Calculated properties

At the Band-to-band tunnelling model with HSE06 gap and PBE momentum matrix elements level, a 10 um, 1E16/cm3 doped 2H-C drift region (remark: an upper limit) shows a log10 of the tunnelling current at breakdown of -20 A/cm².